Calculated properties

Q: What does r²SCAN+U give for BaVAs2O8 (P21/c, No. 14)?
A: The rms atomic displacement of barium per Cartesian direction at 298 K is 0.115 Å, the rms atomic displacement of vanadium per Cartesian direction at 298 K is 0.089 Å, the rms atomic displacement of arsenic per Cartesian direction at 298 K is 0.086 Å and the rms atomic displacement of oxygen per Cartesian direction at 298 K is 0.119 Å.

Task: estimate the r²SCAN result for Sc2RhIn8 (P4/mmm).
Answer: unscreened Drude ħω_p 4.60 eV, smallest eigenvalue of the unscreened plasma frequency tensor 3.50 eV, energy of the lowest plasmon mode 12.33 eV, −ε′/ε″ (633 nm) 0.19, solar-weighted absorptance of an optically thick sample 36 % and daylight transmittance of a 10 nm film 17 %

Task: estimate the r²SCAN result for Y2CuAl3 (Cm).
Answer: maximum on-site magnetic moment 0.10 μB, net magnetization 0.05 T, unsigned degree of spin polarisation at EF 35 % and energy change from FM to the most stable non-FM ordering 6 meV per magnetic atom

Task: estimate the TASK result for the point defect S_Cl (site 2 of 2) in RbCl (R3m, No. 160) (on 1 of 14 sublattice sites) (remark: doubtful: differences from other cells or methods may come from unequal k-meshes, smearings or other settings).
Answer: highest spin moment of any atom 0.538 μB